DFT results

Within DFT-PBEsol, SiIn (space group Fm-3m) is found to have a volume of the conventional unit cell of 170.8 Å³ and a number of atoms in the cell of 8. Within r2SCAN+rVV10, orthorhombic KLaHgSe₃ (space group #63) is found to have a volume of the conventional unit cell (Z = 4) of 719.5 Å³. Within DFT-PBE, trigonal SnPb₃C₂Ge₂ (space group #156) is found to have a volume of the conventional unit cell of 201.8 Å³ and a number of formula units Z of 1. YSc2H6 (space group I4/mmm) was studied in DFT-r2SCAN, where its volume of the conventional unit cell equals 178.0 Å³ and its number of formula units Z equals 2. Within N12-SX, hexagonal CaAgAs (space group #186) is found to have a volume of the conventional unit cell (Z = 2) of 130.6 Å³ and a volume per atom of 21.77 Å³. Within DFT-PBEsol, Co6NiTi2Si2 (space group P3m1) is found to have a volume of the conventional unit cell (11 atoms) of 125.7 Å³. Within DFT (LDA), cubic K3Bi (space group Fm-3m) is found to have a volume of the conventional unit cell (16 atoms) of 581.0 Å³ and a volume per atom of 36.31 Å³. Within PET-OMat-S (machine-learned potential), Zr5Ta3Rh (space group Imm2) is found to have a volume of the conventional unit cell of 361.4 Å³ and a number of atoms in the cell of 18. Within DFT-r2SCAN, LiCuF4 (space group P21/c) is found to have a volume of the conventional unit cell of 132.0 Å³ and a number of atoms in the cell of 12. Within PET-OMAD-S+D3(BJ) (machine-learned potential), trigonal In₂AlN₃ (space group #156) is found to have a volume of the conventional unit cell of 81.15 Å³ and a number of formula units Z of 1. monoclinic Ca(OH)₂ (space group #15) was studied in DFT-HSE06, where its volume of the conventional unit cell equals 394.4 Å³ and its number of atoms in the cell equals 40. Within DFT-r2SCAN, hexagonal MoCoAs₂ (space group #194) is found to have a volume of the conventional unit cell (8 atoms) of 118.7 Å³. tetragonal NaSn (space group #123) was studied in DFT-PBEsol, where its volume of the conventional unit cell (2 atoms) equals 50.37 Å³. Within DFT-r2SCAN, α-UOF₄ is found to have a volume of the conventional unit cell (hexagonal axes) of 876.4 Å³, a number of formula units Z of 9 and a volume per atom of 16.23 Å³. Within DFT-r2SCAN, tetragonal AuAg₈ (space group #139) is found to have a volume of the conventional unit cell of 311.9 Å³ and a number of atoms in the cell of 18. trigonal SrAl₂Ge₂ (space group #164) was studied in DFT-PBE, where its volume of the conventional unit cell equals 118.4 Å³ and its number of formula units Z equals 1. Within N12, SrTiIrAl (space group F-43m) is found to have a volume of the conventional unit cell of 286.8 Å³ and a number of formula units Z of 4. orthorhombic Gd₂YH₃O₃ (space group #44) was studied in DFT-r2SCAN, where its volume of the conventional unit cell (Z = 2) equals 228.1 Å³. Within DFT-PBEsol, hexagonal CaMg₇ (space group #187) is found to have a volume of the conventional unit cell (8 atoms) of 196.2 Å³. Within r2SCAN+rVV10, NbMoTi6 (space group P4/mmm) is found to have a volume of the conventional unit cell of 134.2 Å³, a number of formula units Z of 1 and a volume per atom of 16.77 Å³. orthorhombic Hf₂TaTiN₂ (space group #38) was studied in r2SCAN+D3(BJ), where its volume of the conventional unit cell (12 atoms) equals 167.1 Å³. tetragonal NbWRu₆Si₄ (space group #139) was studied in HISS, where its volume of the conventional unit cell (24 atoms) equals 309.9 Å³ and its volume per atom equals 12.91 Å³. Within DFT-r2SCAN, cubic Lu₂NiIn (space group #225) is found to have a volume of the conventional unit cell of 343.2 Å³ and a number of formula units Z of 4. Within PET-MAD-S 1.6 (machine-learned potential), orthorhombic AgBiF₄ (space group #31) is found to have a volume of the conventional unit cell of 170.7 Å³, a number of formula units Z of 2 and a volume per atom of 14.23 Å³.